* antiperovskite Sc3AlC in Pm-3m: r²SCAN T_vis (daylight, 10 nm thick film) 24 %, −ε′/ε″ (633 nm) 0.00, reflectance (633 nm) 40 %, variation of reflectance R with polarisation at 633 nm 0 points, avg. imaginary dielectric constant from band-to-band transitions (800–2500 nm) 18.7, spectrally averaged (700–1350 nm) volume-normalised absorption of a small nanosphere in water 5.1 μm² per μm³